According to TM, tetragonal Ta2Ir5RuAl4 in #139 (remark: doubtful: it includes the strain energy of another functional's geometry) has a formation energy of -0.82 eV/atom.
At the DFT-r2SCAN level, orthorhombic Ba2Zn5In in #63 shows a states at the Fermi level of 0.77 per eV per atom.
At the DFT-r2SCAN level, orthorhombic Y2InSi2 in #55 shows a field gradient Vzz (In) of -7.67 ×10²¹ V/m², a field gradient's asymmetry (In) of 0.38, a quadrupole coupling size (In) of 143 MHz and a highest NQR line (In) of 23.6 MHz.
At the r2SCAN+rVV10 level, monoclinic Y4AlTeSe2 in #10 (remark: metallic, and in good metals electrons carry most of the heat) shows a bulk over shear modulus of 1.78, a longitudinal sound speed of 4.73 km/s, a transverse sound speed of 2.68 km/s, a mean sound speed of 2.98 km/s, a Debye temperature of 300 K and a minimum lattice thermal conductivity of 0.64 W/(m K).